Simulation summary

We ran a learned potential, harmonic, at constant volume, on a structure that the potential relaxed and DFT didn't on Li3PdHF2 (space group R3m) and found that its harmonic heat capacity at 298 K by a learned potential is 133.0 J/(mol K).
When La4Pt3 (space group I-43d) is calculated with PET-MAD, harmonic, at constant volume, on a structure that the potential relaxed and DFT didn't, the harmonic heat capacity at 298 K by a learned potential is 172.9 J/(mol K).
When ReO2Cl2 (space group C2/m) is calculated with a learned potential, harmonic, at constant volume, on a structure that the potential relaxed and DFT didn't, the harmonic heat capacity at 298 K by a learned potential is 101.5 J/(mol K).
We ran a learned potential, harmonic, at constant volume, on a structure that the potential relaxed and DFT didn't on SnRhRu (space group #62) (element: Sn) and found that its harmonic heat capacity at 298 K by a learned potential is 71.1 J/(mol K).